{"compound": "monoclinic CaF5Fe", "space_group": "P21/c", "method": "Boltzmann equation in r2SCAN+U", "relative contribution of phonon coherences to the lattice thermal conductivity at 300 K (BTE, r2SCAN+U) [%]": 44.00, "mean relative phonon linewidth at 300 K (BTE, r2SCAN+U) [%]": 5.80}